Computed values

| Compound | System | Method | Remark | Result |
|---|---|---|---|---|
| melt-quenched amorphous Y–O (40 at.% Y and 60 at.% O) | Ga atom occupying an Y site (GaY), site-averaged, EF at the VBM, chemical potentials from α-Ga and hcp Y | r2SCAN | the same calculation in HSE06 failed its lab check; a learned potential made the glass | defect formation energy E_f in the +1 charge state 4.31 eV; defect formation energy E_f in the 0 charge state 4.58 eV; defect formation energy E_f in the -1 charge state 8.08 eV; defect formation energy E_f in the -2 charge state 10.78 eV |
| melt-quenched amorphous Si–O (33.3 at.% Si and 66.7 at.% O) | interstitial Na atom (Naᵢ), average over sites, Fermi level at the valence band maximum, chemical potential of Na set to bcc metal | r2SCAN | the same calculation in HSE06 failed its lab check; a learned potential made the glass | defect formation energy E_f in the +1 charge state -4.89 eV; defect formation energy E_f in the 0 charge state 0.96 eV |
| melt-quenched amorphous Al–N–O (42.9 at.% Al, 14.3 at.% N and 42.9 at.% O) | Cl atom occupying a N site (ClN), site average at EF = Ev, μ values from the Cl₂ and N₂ molecules | r2SCAN | the same calculation in HSE06 failed its lab check in oxides; a learned potential made the glass | defect formation energy E_f in the +2 charge state -2.17 eV; defect formation energy E_f in the +1 charge state 0.69 eV; defect formation energy E_f in the 0 charge state 3.32 eV |
| melt-quenched amorphous Hf–Si–N–O (18.2 at.% Hf, 18.2 at.% Si, 18.2 at.% N and 45.5 at.% O) | Ti atom occupying a Hf site (TiHf), average over sites, Fermi level at the VBM, μ_Ti from ω-Ti and μ_Hf from hcp Hf | r2SCAN | the same calculation in HSE06 failed its lab check in oxides; a learned potential made the glass | defect formation energy E_f in the +1 charge state 1.42 eV; defect formation energy E_f in the 0 charge state 1.42 eV; defect formation energy E_f in the -1 charge state 3.89 eV; defect formation energy E_f in the -2 charge state 7.20 eV |
| amorphous La2Si2O7 | Y on La's site, mean over sites, Fermi level at the valence band's top, against hcp Y and double hcp La | r2SCAN | the same calculation in HSE06 failed its lab check; a learned potential made the glass | defect formation energy E_f in the +1 charge state -0.32 eV; defect formation energy E_f in the 0 charge state -0.15 eV; defect formation energy E_f in the -1 charge state 4.29 eV |
| melt-quenched amorphous Ge–O (33.3 at.% Ge and 66.7 at.% O) | Hf atom occupying a Ge site (HfGe), site-averaged, EF at VBM, referenced to hcp Hf and elemental Ge | r2SCAN | the same calculation in HSE06 failed its lab check; a learned potential made the glass; only 2 of 6 sites gave a value | defect formation energy E_f in the -1 charge state -0.52 eV |